DFT results

SrNi2Ge [P63/mmc] | PBEsol+DMFT at 600 K with a fixed double counting | magnetic-ion share of the DMFT DOS at the gap edge where that share is smaller (0 if gapless or if a wide band sets the gap) 0.0 %
MnSi(BO3)2 [R-3], double counting: following, kelvin: 600 | PBEsol+DMFT at 600 K | magnetic-ion share of the DMFT DOS at the gap edge where that share is smaller (0 if gapless or if a wide band sets the gap) 21 % | DMFT average long-lived local moment per Mn atom 4.9 Bohr magnetons
HfTiCr2Ge2 [P-62m], double counting: fixed, kelvin: 600 | PBEsol+DMFT at 600 K with a fixed double counting | magnetic-ion share of the DMFT DOS at the gap edge where that share is smaller (0 if gapless or if a wide band sets the gap) 0.0 %
MnB2O4 [I-4], double counting: following, kelvin: 600 | PBEsol+DMFT at 600 K | magnetic-ion share of the DMFT DOS at the gap edge where that share is smaller (0 if gapless or if a wide band sets the gap) 56 % | DMFT average long-lived local moment per Mn atom 4.9 Bohr magnetons
TiVAs$_{2}$ [P-3m1], double counting: fixed, kelvin: 600 | PBEsol+DMFT at 600 K with a fixed double counting | magnetic-ion share of the DMFT DOS at the gap edge where that share is smaller (0 if gapless or if a wide band sets the gap) 0.0 %
CsRbPd$_{2}$Cl$_{6}$ [Fm-3m], double counting: following, kelvin: 600 | PBEsol+DMFT at 600 K | magnetic-ion share of the DMFT DOS at the gap edge where that share is smaller (0 if gapless or if a wide band sets the gap) 0.0 %
Sr$_{2}$NiTaO$_{6}$ [C2/c], u: 12.0, double counting: following, kelvin: 600 | PBEsol+DMFT at 600 K with U = 12 eV | magnetic-ion share of the DMFT DOS at the gap edge where that share is smaller (0 if gapless or if a wide band sets the gap) 0.0 %
Ba2YTi3O8 [P4/mmm] | PBEsol+DMFT at 600 K | magnetic-ion share of the DMFT DOS at the gap edge where that share is smaller (0 if gapless or if a wide band sets the gap) 0.0 %
K$_{4}$NiP$_{2}$ [R-3m], double counting: following, kelvin: 1200 | PBEsol+DMFT at 1200 K | magnetic-ion share of the DMFT DOS at the gap edge where that share is smaller (0 if gapless or if a wide band sets the gap) 0.0 %
MnBe [Pm-3m], double counting: fixed, kelvin: 600 | PBEsol+DMFT at 600 K with a fixed double counting | magnetic-ion share of the DMFT DOS at the gap edge where that share is smaller (0 if gapless or if a wide band sets the gap) 0.0 %
ScMnGe [P-62m] | PBEsol+DMFT at 600 K with a fixed double counting | magnetic-ion share of the DMFT DOS at the gap edge where that share is smaller (0 if gapless or if a wide band sets the gap) 0.0 % | DMFT average long-lived local moment per Mn atom 3.1 Bohr magnetons
Ni$_{2}$Pd$_{4}$CuZn [I4/mmm], double counting: following, kelvin: 600 | PBEsol+DMFT at 600 K | magnetic-ion share of the DMFT DOS at the gap edge where that share is smaller (0 if gapless or if a wide band sets the gap) 0.0 %
Co$_{4}$Sb$_{2}$O$_{7}$ [P3m1], double counting: following, kelvin: 1200 | PBEsol+DMFT at 1200 K | magnetic-ion share of the DMFT DOS at the gap edge where that share is smaller (0 if gapless or if a wide band sets the gap) 24 %
Y$_{3}$MnNi$_{8}$ [R-3m], double counting: fixed, kelvin: 600 | PBEsol+DMFT at 600 K with a fixed double counting | magnetic-ion share of the DMFT DOS at the gap edge where that share is smaller (0 if gapless or if a wide band sets the gap) 0.0 %
MgTi$_{2}$O$_{4}$ [R3m], double counting: following, kelvin: 600 | PBEsol+DMFT at 600 K | magnetic-ion share of the DMFT DOS at the gap edge where that share is smaller (0 if gapless or if a wide band sets the gap) 0.0 %
MnAl2O4 spinel [Fd-3m], double counting: following, kelvin: 600 | PBEsol+DMFT at 600 K with no U on the anions | magnetic-ion share of the DMFT DOS at the gap edge where that share is smaller (0 if gapless or if a wide band sets the gap) 0.0 %
Co$_{5}$Pd [P4/mmm], double counting: fixed, kelvin: 600 | PBEsol+DMFT at 600 K with a fixed double counting | magnetic-ion share of the DMFT DOS at the gap edge where that share is smaller (0 if gapless or if a wide band sets the gap) 0.0 % | DMFT average long-lived local moment per Co atom 1.3 Bohr magnetons
Y$_{6}$Co$_{6}$Ni$_{16}$Zn [Fm-3m], double counting: fixed, kelvin: 600 | PBEsol+DMFT at 600 K with a fixed double counting | magnetic-ion share of the DMFT DOS at the gap edge where that share is smaller (0 if gapless or if a wide band sets the gap) 0.0 %
Li3Ni4MnO8 [P-1], double counting: following, kelvin: 600 | PBEsol+DMFT at 600 K | magnetic-ion share of the DMFT DOS at the gap edge where that share is smaller (0 if gapless or if a wide band sets the gap) 19 %
Li$_{3}$Cr$_{4}$O$_{8}$ [R-3m] | PBEsol+DMFT at 600 K | magnetic-ion share of the DMFT DOS at the gap edge where that share is smaller (0 if gapless or if a wide band sets the gap) 38 % | DMFT average long-lived local moment per Cr atom 2.7 Bohr magnetons
NiTi$_{3}$S$_{6}$ [R-3], double counting: fixed, kelvin: 600 | PBEsol+DMFT at 600 K with a fixed double counting | magnetic-ion share of the DMFT DOS at the gap edge where that share is smaller (0 if gapless or if a wide band sets the gap) 0.0 %
Li2MnCl4 [I4/mmm] | PBEsol+DMFT at 600 K | magnetic-ion share of the DMFT DOS at the gap edge where that share is smaller (0 if gapless or if a wide band sets the gap) 49 % | DMFT average long-lived local moment per Mn atom 4.9 Bohr magnetons
Sc3Co2Si3 [Cmcm] | PBEsol+DMFT at 600 K with a fixed double counting | magnetic-ion share of the DMFT DOS at the gap edge where that share is smaller (0 if gapless or if a wide band sets the gap) 0.0 %
Co$_{5}$Pt [R32], double counting: fixed, kelvin: 600 | PBEsol+DMFT at 600 K with a fixed double counting | magnetic-ion share of the DMFT DOS at the gap edge where that share is smaller (0 if gapless or if a wide band sets the gap) 0.0 %